Calculated properties

Within DFT (r2SCAN), Nd3Ru4Ge13 (Pm-3n, cubic) is found to have an energy above hull of 80 meV/atom, a states at Fermi level of 0.39 per eV per atom, an unenhanced Sommerfeld coefficient of 18.6 mJ/(mol K²) and a density of 7.87 g/cm³.